r2SCAN+U predicts that Rb2Ni(CO3)2 [R-3m] has a formation energy of -1.7 eV/atom.

HSE06 hybrid DFT gives a Ba$_2$CaSi$_2$O$_6$(01$\bar{1}$5) slab [R$\bar{3}$m, rhombohedral] (terminated by BaO over SiO$_2$, from the bulk band edges) a surface IP of 5.5 eV.

r2SCAN meta-GGA predicts that LaNiPdGa [P$\bar{3}$m1, trigonal] has a reflectance (λ = 450 nm) of 46 %, a reflectance (λ = 550 nm) of 50 %, a reflectance (λ = 633 nm) of 49 % and a reflectance (λ = 650 nm) of 48 %.

r2SCAN+rVV10 predicts that AlS [C2/m] has a formation energy of -1.0 eV/atom.

r2SCAN meta-GGA gives Pt$_2$HfGa [P6$_3$/mmc, hexagonal] a Re ε$_r$ at 633 nm wavelength of 5.9 and an imaginary permittivity ε″ at 633 nm of 11.

r2SCAN meta-GGA predicts that Sc$_2$PdGa$_9$ [P4/mmm, tetragonal] has a number of 4p electrons per gallium atom in filled states of 2.0 and a mean energy of the filled gallium 4p states measured from the Fermi level of -4.19 eV.

r2SCAN meta-GGA gives CoNi$_3$Si$_8$ [Pm$\bar{3}$m, cubic] (at 600 K) a cubic anharmonic force as a percentage of the harmonic force at classical thermal displacements of 20, a percentage contribution of four-phonon processes to the scattering of heat-carrying phonons of 11 and a wave-like tunneling share of κ$_L$ in percent of 5.

r2SCAN meta-GGA gives ThMgAsN [P4/nmm, tetragonal] (elements: metals) (remark: another defect is cheaper) a formation energy E$_f$ of the most favorable swap defect between two different elements of 6.14 eV.

HSE06 hybrid DFT gives Pb$_{12}$Ta$_9$O$_{20}$F$_{29}$ [I4/m, tetragonal] a computed band gap E$_g$ of 4.1 eV.

r2SCAN meta-GGA predicts that La2NiPt4Si3 [P-4m2] has a NN Pt–Si separation of 2.40 Å, a NN Ni–Pt separation of 2.49 Å and a NN La–Ni separation of 3.19 Å.

r2SCAN meta-GGA predicts that SrMg$_2$Pd [Cmcm, orthorhombic] has a Mg NQCC (absolute value) of 5.31 MHz and a Mg NQR frequency ν$_{NQR}$ (highest line) of 1.49 MHz.

r2SCAN+U predicts that GaZrMoO6 [P42nm] has a NN Mo–O separation of 1.92 Å, a NN Ga–O separation of 1.96 Å and a NN Zr–O separation of 2.05 Å.